DFT results

According to PBEsol, HfTa2NbC4 [R3m] has a unit cell volume (hexagonal axes) of 270.0 Å³ and a number of atoms in the cell of 24. At the r²SCAN level, CoB [Cmcm] shows a unit cell volume (8 atoms) of 61.04 Å³. According to r²SCAN, ZrNbSi₂ [No. 71] has a unit cell volume (Z = 2) of 135.4 Å³. At the PBE level, TiVO₄ [No. 3] shows a unit cell volume of 351.1 Å³ and a number of atoms in the cell of 18.